Simulation summary

Q: What does PBE+D3(BJ) give for Hf$_2$ZrVTe$_8$ (P$\bar{3}$m1) (remark: another spin order may be lower)?
A: The net magnetic moment per f.u. is 1.30 μB.

Task: estimate the DFT (r2SCAN) result for La$_4$O$_4$TeSe (P4/mmm).
Answer: net magnetic moment per f.u. 0.00 μB

Task: estimate the hybrid DFT (HSE06) result for V3MoO6 (C2).
Answer: net magnetic moment per f.u. 0.00 μB

Q: What does WC give for BaSrNiF6 (P3m1) (remark: another spin order may be lower)?
A: The net magnetic moment per f.u. is 2.00 μB.

Task: estimate the DFT (LDA) result for YNi$_3$ (R$\bar{3}$m).
Answer: net magnetic moment per f.u. 0.16 μB

Q: What does DFT-PBEsol give for Co$_2$NiCdN (P4/mmm) (remark: another spin order may be lower)?
A: The net magnetic moment per f.u. is 1.88 μB.

Task: estimate the DFT (r2SCAN) result for Na$_3$Al$_2$V$_3$O$_{12}$ (Ia$\bar{3}$d).
Answer: net magnetic moment per f.u. 0.00 μB

Q: What does r2SCAN+rVV10 give for ZrTiF6 (Fm-3m)?
A: The net magnetic moment per f.u. is 0.00 μB.

Task: estimate the DFT (r2SCAN) result for Sr$_2$PdAl$_2$ (C2/c).
Answer: net magnetic moment per f.u. 0.00 μB

Q: What does DFT-PBE give for TiNb$_3$WC$_5$ (R3m)?
A: The net magnetic moment per f.u. is 0.00 μB.

Q: What does r2SCAN+rVV10 give for Cs$_2$Nb$_3$O$_5$Cl$_7$ (C2/c)?
A: The net magnetic moment per f.u. is 0.00 μB.

Task: estimate the PW91 result for Fe2PtNi (Pmmm).
Answer: net magnetic moment per f.u. 6.39 μB

Task: estimate the DFT (r2SCAN) result for LaEuO$_3$ (Pnma) (remark: the magnetic order is undecided).
Answer: net magnetic moment per f.u. 6.0 μB

Q: What does r2SCAN+rVV10 give for Sr$_3$OI$_4$ (P$\bar{1}$)?
A: The net magnetic moment per f.u. is 0.00 μB.

Q: What does DFT (r2SCAN) give for CaLa3Bi3Te (P4/mmm)?
A: The net magnetic moment per f.u. is 0.00 μB.

Task: estimate the MS0 result for MnAg4ZnAl2 (P4/mmm) (remark: another spin order may be lower).
Answer: net magnetic moment per f.u. 4.01 μB